First-principles data

CH₆N₆O (P2₁/c) / r2SCAN+rVV10 / C-site V_zz -1.83 ×10²¹ V/m² / electric field gradient asymmetry η at the carbon nucleus 0.68 / O-site V_zz 12.8 ×10²¹ V/m² / electric field gradient asymmetry η at the oxygen nucleus 0.59 / absolute value of the nuclear quadrupole coupling constant of oxygen 7.93 MHz / highest pure quadrupole resonance frequency of oxygen 2.24 MHz
Ca₅Y₃Se₈ (R-3m) / r2SCAN+rVV10 / real dielectric function ε_1(633 nm) 1.4 / imaginary dielectric function ε_2(633 nm) 0.98
C₂₀H₂₂Cl₂CuN₂O₂ (P-1) / hybrid DFT (HSE06) / magnitude of the largest Cu magnetic moment within atomic spheres 0.70 Bohr magnetons
D022 TaGa₃, (112)-oriented surface, terminated by TaGa₃ over TaGa₃ / DFT (r2SCAN) / surface relaxation Δz of the outer Ta atoms (relative to the slab center, outward positive) -0.12 Å
La2ZnTiO6 (P21/c), F on O's site, site 4e at 0.34 0.22 0.04, in the growth that favours it most / r2SCAN with HSE06 band edges (remark: further charges may be stable) / energy of formation for net charge +1 with the electron chemical potential at the VBM -2.27 eV / energy of formation for net charge 0 with the electron chemical potential at the VBM 1.62 eV
Ga₂NAs (Pm), neutral arsenic-on-nitrogen antisite (site 2 of 3), 24-atom cell / DFT (r2SCAN) / N(E) within ~0.4 eV of E_F 0.068 states/eV per atom
LaOCl(001) (matlockite type) covered by Sr(111) / r2SCAN+rVV10 / equilibrium interfacial distance d_0 2.78 Å
gadolinium aluminium borate (C2) / DFT (r2SCAN) / N_V (300 K) 1e+21 cm⁻³ / VB1–VB2 splitting in the spin channel of the VBM 0.00 eV / E_VBM − E_VBM(opposite spin) 0.02 eV
AuZn2 (Cmcm) / DFT (r2SCAN) / ρ × λ (worst axis) 11.0 ×10⁻¹⁶ Ω m²
Co₉B₂Ge₄ (I-42m), neutral vacant boron site, 30-atom cell / r2SCAN+rVV10 / N(E) within ~0.4 eV of E_F 0.648 states/eV per atom / spin polarisation near the Fermi level -41.54 % / cell spin magnetic moment 17.4 Bohr magnetons / maximum spin magnetic moment on a single atom 1.354 Bohr magnetons
wurtzite GaN (P63mc), As on N's site next to interstitial Li / DFT (r2SCAN) / (2+/1+) defect level above the top of the valence band -0.30 eV
ordered Mg₀.₈Cd₀.₂S (R3m) / PET-MAD-S 1.6 (machine-learned potential) / lowest Γ-point phonon frequency excluding acoustic modes (imaginary reported as negative) 39.92 cm-1 / average κ_L at 300 K 14.12 W m⁻¹ K⁻¹ / phonon thermal conductivity perpendicular to the c-axis at 300 K 18.76 W m⁻¹ K⁻¹ / directionally averaged lattice thermal conductivity at 300 K without isotope scattering 14.81 W m⁻¹ K⁻¹
RuSi4P4 (P1) / r2SCAN + SOC / intrinsic conductivity normalised by the scattering time τ along the axis of highest σ at 900 K 0.00068 ×10¹⁸ per Ω m s / intrinsic conductivity per relaxation time σ/τ at 900 K along the second most conductive axis 0.00036 ×10¹⁸ per Ω m s / smallest principal value of intrinsic σ/τ at 900 K 0.00026 ×10¹⁸ per Ω m s
Sr2MoO4 (I4/mmm) / r2SCAN+U / mass density 5.54 g/cm^3 / formation energy ΔE_cp relative to the most competing phases -1 meV per atom
Ni3Sn-type Ti₃In, gallium incorporated on the indium sublattice, 1 in 6 / hybrid DFT (HSE06) / substitution energy E_sub -0.65 eV
YAlC (Cmcm) / r2SCAN+rVV10 / reflectance at a wavelength of 450 nm 41 % / reflectance at a wavelength of 550 nm 41 % / reflectance at a wavelength of 633 nm 40 % / reflectance at a wavelength of 650 nm 41 %
Y₂CrO₅ (Pnma) / r2SCAN+U / VB1–VB2 splitting in the spin channel of the VBM 0.00 eV
RuAsO₄ (I4₁md) / DFT (r2SCAN) / Fermi-level DOS projected onto Ru 4d orbitals (per eV per Ru atom) 0.32 / Fermi-level DOS projected onto As 4s orbitals (per eV per As atom) 0.020 / Fermi-level DOS projected onto As 4p orbitals (per eV per As atom) 0.008 / Fermi-level DOS projected onto O 2p orbitals (per eV per O atom) 0.041
SrLaIr₄Ge₄ (P4/mmm), neutral vacant germanium site (site 1 of 2), 30-atom cell / hybrid DFT (HSE06) / N(E) within ~0.4 eV of E_F 0.302 states/eV per atom
InGa₂As₃ (Cc) / r2SCAN+rVV10 / rate of change of the band gap with pressure 101 meV/GPa / calculated dE_g/d ln V -7.03 eV / calculated volume deformation potential of the minimum direct band gap -7.03 eV / bulk modulus of elasticity 69.3 GPa
moganite (silicon(IV) oxide), +1% biaxial strain in the (010) plane / DFT (r2SCAN) / longest O bond length in the first coordination shell 1.621 Å / lattice strain perpendicular to the (010) planes 0.066 %
SrZn₂F₆ (P-31m) / DFT (r2SCAN) / Pugh's ratio B/G 2.84 / P-wave velocity V_P 5.04 km s⁻¹ / transverse elastic wave velocity v_t 2.47 km s⁻¹ / mean sound velocity v_m 2.77 km s⁻¹ / Debye temperature 341 K / κ_ph,min 0.95 W m⁻¹ K⁻¹
ordered InAs₀.₂₅P₀.₇₅ (P-43m), nitrogen incorporated on the phosphorus sublattice, in the growth that favours it most / r2SCAN+rVV10 with HSE06 band edges / energy of defect formation with the Fermi level at the gap centre 1.53 eV
NbRuWTe6 (P21) / r2SCAN+rVV10 / formation energy from the elements -0.30 eV/atom